First-principles data

[r2SCAN+U shifted to the HSE06 gap] weberite-type CrMgAg2F7: photon energy at which the direct absorption coefficient reaches 1 μm⁻¹ = 4.85 eV, calculated absorption onset energy minus bandgap = 0.90 eV, photon energy at which the direct absorption coefficient reaches 10 μm⁻¹ = 5.90 eV, α_direct at λ = 589 nm = 0.00 per μm, ideal solar cell efficiency η (thickness L = 0.5 μm, direct absorption) = 0.0 %
[r2SCAN+U] GaCoNiO4 (P4122, #91): Ga 4p electron count per atom (filled states) = 0.7, occupied Ga 4p band center relative to the valence band maximum = -4.62 eV, O 2p electron count per atom (filled states) = 5.0, occupied O 2p band center relative to the valence band maximum = -3.62 eV